Cs3ScAs2 in Ibam was studied in r2SCAN, where its cell volume equals 982.8 Å³ and its number of formula units Z equals 4.
Ca5Cu2Ga in I4/mcm was studied in r2SCAN, where its unit cell volume (32 atoms) equals 878.1 Å³.
Within PBEsol, pentatitanium trisilicide in I4/mcm is found to have a volume of the conventional unit cell of 474.6 Å³, a number of formula units Z of 4 and a volume per atom of 14.83 Å³.
Al5Ni in C2/m was studied in PBE, where its volume of the unit cell (Z = 2) equals 180.0 Å³.